crystal & space group & method & remark & result \\
\hline
BaFe2Ga5 & Immm, No. 71 & r2SCAN meta-GGA & another spin order may be lower & magnetic moment 4.51 μB per formula unit \\
NaCl-type rubidium iodide & - & r2SCAN meta-GGA & - & total spin moment per formula unit 0.00 μB \\
CsZr2OTe2 & P4/mmm, No. 123 & r²SCAN+rVV10 & - & net moment per formula unit 0.00 μB \\
Na2CrCl4 & P21/c, No. 14 & r²SCAN+U & - & total spin moment 0.00 μB/formula unit \\